[DFT-r2SCAN] NiZrN2 in I41/amd: density = 6.85 g/cm³, cohesive energy = 5.93 eV/atom
[DFT-HSE06] tetragonal Sc2W in I4/mmm, using the U2W cell parameters: calculated band gap = 0.00 eV
[r2SCAN+SOC] Ga2SiS in I-42d: undoped carriers of each sign (900 K) = 8e+15 per cm³
[DFT-r2SCAN] CsK2Yb(PO4)2 in P-3m1: other spins edge below the valence band top = 0.14 eV, other spins edge above the conduction band bottom = 4.80 eV
[DFT-r2SCAN] orthorhombic IrSbS in Pca2_1, temperature: 600 K: lattice thermal conductivity within one 100 nm grain (a) = 6.0 W/(m K), lattice thermal conductivity within one 100 nm grain (b) = 5.2 W/(m K), lattice thermal conductivity within one 100 nm grain (c) = 6.6 W/(m K)
[DFT-r2SCAN] tetragonal YTaFe in P4/nmm: mean interband ε2 from 800 to 2500 nm = 24
[DFT-r2SCAN] rhombohedral AgMn3Sn2S8 in R3m: shear modulus = 17.5 GPa, Young's modulus = 48.4 GPa, Poisson ratio = 0.38, density = 4.31 g/cm³, hydrostatic bulk modulus = 68.4 GPa, universal anisotropy index = 2.9
[DFT-HSE06] CsPa2Br8 in P-1: calculated band gap = 1.67 eV